compound; space group; theory; remark; result
Fe2CdS4; P-3m1; r²SCAN+rVV10; -; "conventional cell volume 146.2 Å³; number of atoms in the cell 7; volume per atom 20.88 Å³"
CeKI4; C2/m; r²SCAN+rVV10; -; conventional cell volume (Z = 2) 553.7 Å³
MoNi2; C2/c; PBEsol; -; conventional cell volume (12 atoms) 143.0 Å³
Zr2Hf3Ge3; Cmcm; r2SCAN; -; "conventional cell volume 618.2 Å³; number of formula units Z 4"
Ga4NP2As; Pmm2; PET-OMAD-S (machine-learned potential); -; "conventional cell volume 145.2 Å³; number of atoms in the cell 8; volume per atom 18.15 Å³"
CuLiO2; P3m1; r2SCAN; -; conventional cell volume (Z = 5) 171.8 Å³
LiCrP2O7; P21; r²SCAN+U; -; conventional cell volume (22 atoms) 251.9 Å³
CaLuRh2; Fm-3m; r2SCAN; -; conventional cell volume (Z = 4) 301.3 Å³
C6H6O4; P21; r²SCAN+D3(BJ); doubtful: the cell isn't fully relaxed; "conventional cell volume (32 atoms) 293.0 Å³; volume per atom 9.155 Å³"
Fe5Co3; P2/m; r2SCAN; -; conventional cell volume (8 atoms) 91.68 Å³
SrLiAs; P-62m; r2SCAN; -; "conventional cell volume 216.4 Å³; number of formula units Z 3"
silver orthosilicate (Ag4SiO4); P42/n; r2SCAN; -; "conventional cell volume 261.7 Å³; number of atoms in the cell 18"
BiScKCsTe4; P2/m; r2SCAN; -; "conventional cell volume 296.6 Å³; number of formula units Z 1"
Ga5NiLu; P4/mmm; r²SCAN+SOC; -; conventional cell volume (7 atoms) 115.8 Å³
Sr2Cu2O5; Pmma; r2SCAN; -; "conventional cell volume 226.3 Å³; number of atoms in the cell 18"
2H-BaNiO3; P63/mmc; r²SCAN+rVV10; -; "conventional cell volume (Z = 2) 130.0 Å³; volume per atom 13.00 Å³"